{"formula": "half-Heusler TbPtSb", "xc": "DFT (r2SCAN)", "remark": "other calculations of this phase find no net moment", "total magnetic moment [μB per formula unit]": 6.0}
{"formula": "Mn2RhO6", "sg": "P42/mnm", "xc": "DFT (r2SCAN)", "total magnetic moment [μB per formula unit]": 0.00}
{"formula": "tetragonal BaCaMn2Ge2", "sg": "P4/nmm", "xc": "DFT (r2SCAN)", "total magnetic moment [μB per formula unit]": 0.00}
{"formula": "hexagonal Mg14CoSb", "sg": "P-6m2", "xc": "DFT (r2SCAN)", "total magnetic moment [μB per formula unit]": 0.00}
{"formula": "monoclinic lanthanum oxysulfate", "sg": "C2/c", "xc": "DFT (r2SCAN)", "total magnetic moment [μB per formula unit]": 0.00}
{"formula": "DyNbO4", "sg": "I41/a", "xc": "DFT (r2SCAN)", "remark": "4f moments left out", "total magnetic moment [μB per formula unit]": 0.00}
{"formula": "Mo3Re3BeSi2", "sg": "P-62m", "xc": "DFT (r2SCAN)", "total magnetic moment [μB per formula unit]": 0.00}
{"formula": "Y6PaO12", "sg": "R-3", "xc": "DFT (r2SCAN)", "total magnetic moment [μB per formula unit]": 1.00}